{"formula": "α-tungsten monoboride", "sg": "I4_1/amd", "xc": "r2SCAN meta-GGA", "volume of the conventional unit cell (16 atoms) [Å³]": 165.9}
{"formula": "ZrNH", "sg": "Cmce", "xc": "r2SCAN meta-GGA", "conventional cell volume (Z = 8) [Å³]": 317.0, "volume per atom [Å³]": 13.21}
{"formula": "calcium oxide", "sg": "P6_3/mmc", "xc": "PET-OMAD-S (machine-learned potential)", "volume of the unit cell (Z = 2) [Å³]": 53.91}
{"formula": "Ga4Au3AgZr2Mg4", "sg": "Pm", "xc": "DFT (PBEsol)", "unit-cell volume [Å³]": 260.2, "number of atoms in the cell": 14, "volume per atom [Å³]": 18.59}
{"formula": "Ga2Al2PAs3", "sg": "Cm", "xc": "DFT (PBEsol)", "unit cell volume [Å³]": 354.4, "number of atoms in the cell": 16}
{"formula": "PtNi2Co3", "sg": "P4/mmm", "xc": "r²SCAN+rVV10", "unit cell volume [Å³]": 69.28, "number of formula units Z": 1, "volume per atom [Å³]": 11.55}
{"formula": "NaGaSbH", "sg": "P3m1", "xc": "r2SCAN meta-GGA", "unit cell volume [Å³]": 86.29, "number of formula units Z": 1, "volume per atom [Å³]": 21.57}
{"formula": "BaMgSiSn2", "sg": "I-4m2", "xc": "r2SCAN meta-GGA", "cell volume V [Å³]": 286.5, "number of formula units Z": 2}
{"formula": "Ni3Co3Ga2", "sg": "Pmmm", "xc": "CHGNet 0.3.0 (machine-learned potential)", "unit cell volume [Å³]": 91.86, "number of formula units Z": 1}
{"formula": "GaB4N3Sb2", "sg": "R3m", "xc": "PET-MAD-S 1.6 (machine-learned potential)", "volume of the conventional unit cell (hexagonal axes, Z = 3) [Å³]": 363.2}
{"formula": "Mo4S7Se", "sg": "Cm", "xc": "r²SCAN+D3(BJ)", "unit cell volume (24 atoms) [Å³]": 436.5}
{"formula": "RhRbS2", "sg": "R-3m", "xc": "DFT (PBEsol)", "unit-cell volume (hexagonal axes) [Å³]": 244.7, "number of formula units Z": 3}
{"formula": "BAlPSb", "sg": "P-4m2", "xc": "DFT (PBEsol)", "unit cell volume [Å³]": 152.3, "number of formula units Z": 2}
{"formula": "Au3Ag3Ti4", "sg": "Cmmm", "xc": "r2SCAN meta-GGA", "unit cell volume (Z = 2) [Å³]": 341.4}
{"formula": "CCl4", "sg": "C2/c", "xc": "r²SCAN+D3(BJ)", "volume of the conventional unit cell [Å³]": 499.1, "number of formula units Z": 4}
{"formula": "Ta2TeS3", "sg": "Imm2", "xc": "r2SCAN meta-GGA", "volume of the unit cell [Å³]": 553.0, "number of formula units Z": 4}
{"formula": "sigma-nickel pyrophosphate", "sg": "P2_1/c", "xc": "r²SCAN+rVV10", "remark": "not the ground state", "unit-cell volume [Å³]": 224.8, "number of atoms in the cell": 22, "volume per atom [Å³]": 10.22}
{"formula": "TlSc3", "sg": "Pm-3m", "xc": "LDA+U", "volume of the conventional unit cell [Å³]": 85.03, "number of formula units Z": 1}
{"formula": "Np2NaK3O6", "sg": "C2/c", "xc": "r2SCAN meta-GGA", "conventional cell volume (48 atoms) [Å³]": 796.8, "volume per atom [Å³]": 16.60}
{"formula": "Ga3AlNi4Y8", "sg": "I4/mmm", "xc": "DFT (PBEsol)", "unit cell volume [Å³]": 651.3, "number of formula units Z": 2}
{"formula": "Hf2Ta2C3", "sg": "C2/m", "xc": "DFT (PBEsol)", "cell volume V (Z = 2) [Å³]": 182.6}
{"formula": "Tl2Cu3AsF12", "sg": "R-3m", "xc": "r²SCAN+U+rVV10", "unit cell volume (hexagonal axes) [Å³]": 837.5, "number of formula units Z": 3}
{"formula": "RuTiO3", "sg": "R-3", "xc": "MACE-MPA-0 (machine-learned potential)", "remark": "doubtful: it relaxed to a cell whose proportions differ from the given one's by over 8%", "volume of the conventional unit cell (hexagonal axes, 30 atoms) [Å³]": 320.0}
{"formula": "Ag2PbHfS4", "sg": "C2/m", "xc": "PET-OMat-S (machine-learned potential)", "unit-cell volume (16 atoms) [Å³]": 373.5}
{"formula": "SnAl2O5", "sg": "Pnnm", "xc": "HSE06 hybrid DFT", "volume of the conventional unit cell [Å³]": 399.8, "number of formula units Z": 4}
{"formula": "Be4TaC3", "sg": "P3m1", "xc": "r2SCAN meta-GGA", "cell volume V [Å³]": 126.6, "number of formula units Z": 2}
{"formula": "TaNbWOs", "sg": "Pnma", "xc": "DFT (PBE)", "volume of the unit cell (Z = 4) [Å³]": 264.6}
{"formula": "wurtzite ZnSe", "sg": "P63mc", "xc": "r2SCAN meta-GGA", "unit cell volume [Å³]": 91.02, "number of atoms in the cell": 4}
{"formula": "SnZn3Ti2", "sg": "Pmc2_1", "xc": "r2SCAN meta-GGA", "volume of the unit cell [Å³]": 194.0, "number of formula units Z": 2}
{"formula": "Cu2PrGe2", "sg": "I4/mmm", "xc": "r2SCAN meta-GGA", "unit cell volume (Z = 2) [Å³]": 176.7}
{"formula": "RuLaGe3", "sg": "I4mm", "xc": "optB88-vdW", "conventional cell volume (Z = 2) [Å³]": 206.4, "volume per atom [Å³]": 20.64}
{"formula": "ZrVMoGe2", "sg": "Pmc21", "xc": "r2SCAN meta-GGA", "conventional cell volume [Å³]": 162.0, "number of formula units Z": 2, "volume per atom [Å³]": 16.20}